DFT results

Q: What does r2SCAN give for Mn3V2O8 (manganese orthovanadate) (Cmce, No. 64)?
A: The net moment is 0.00 μB per formula unit.

Q: What does PBE give for Ruddlesden–Popper bilayer strontium ruthenate (I4/mmm, No. 139)?
A: The net moment is 3.98 μB per formula unit.

Task: estimate the PBEsol result for ZrAl (R-3m, No. 166).
Answer: net magnetic moment per formula unit 0.00 μB

Task: estimate the LDA result for OsIr2B2 (I4/mmm).
Answer: net moment per formula unit 0.00 μB

Q: What does r2SCAN+U give for Na3PuO4(OH)2 (Fdd2, No. 43)?
A: The total spin moment per formula unit is 1.00 μB.

Task: estimate the PBE result for Sc2MnIr5B2 (P4/mbm, No. 127).
Answer: magnetic moment per formula unit 0.00 μB

Q: What does r2SCAN give for Co2Ir3Al4 (Pmmm) (remark: another spin order may be lower)?
A: The total magnetic moment is 4.63 μB per formula unit.

Task: estimate the PBEsol result for Ag4TeSeS6 (Pm).
Answer: net moment per formula unit 0.00 μB

Task: estimate the r2SCAN result for Re2RhPt8 (C2/m).
Answer: total magnetic moment 0.00 μB per formula unit

Task: estimate the r2SCAN result for LiCuMn3Se4 (Pccm).
Answer: magnetic moment per formula unit 0.00 μB

Q: What does r2SCAN+rVV10 give for Y3ThN4 (R-3m)?
A: The magnetic moment is 0.00 μB/formula unit.

Q: What does r2SCAN give for Au6AlSi (Pmn2_1, No. 31)?
A: The total spin moment per formula unit is 0.00 μB.

Q: What does r2SCAN+rVV10 give for AgCu3S5 (P-6m2, No. 187)?
A: The net magnetic moment is 0.00 μB/formula unit.

Q: What does LDA give for Ba3CoV2O9 (P-3m1, No. 164) (remark: another spin order may be lower)?
A: The net magnetic moment per formula unit is 3.00 μB.

Task: estimate the r2SCAN result for Rb2NaAgF6 (Fm-3m, No. 225).
Answer: net magnetic moment per formula unit 0.00 μB

Q: What does r2SCAN give for Cd2CrAlO5 (Ima2, No. 46) (remark: another spin order may be lower)?
A: The total spin moment is 3.00 μB/formula unit.

Q: What does LDA give for TiCu2Al (P4/mmm, No. 123)?
A: The net magnetic moment is 0.00 μB per formula unit.

Q: What does r2SCAN+rVV10 give for CuP4S3Br (P-1, No. 2)?
A: The net magnetic moment per formula unit is 0.00 μB.

Task: estimate the PBE0 result for LiFeF4 (I41/amd) (remark: not the ground state).
Answer: total spin moment 5.00 μB/formula unit

Task: estimate the r2SCAN result for Ti3Nb4MoC8 (P-4m2, No. 115).
Answer: magnetic moment 0.00 μB per formula unit

Q: What does r2SCAN give for La2Ni2FeRuAl4 (P-4m2, No. 115) (remark: another spin order may be lower)?
A: The net magnetic moment is 1.85 μB/formula unit.

Q: What does HSE06 give for Ni5Si (C2/m, No. 12)?
A: The magnetic moment per formula unit is 3.22 μB.

Task: estimate the r2SCAN result for RbKW2O6 (Fm-3m, No. 225).
Answer: magnetic moment 0.00 μB per formula unit

Task: estimate the vdW-DF3-opt2 result for LuS2 (P2_1/c, No. 14).
Answer: total spin moment 0.00 μB/formula unit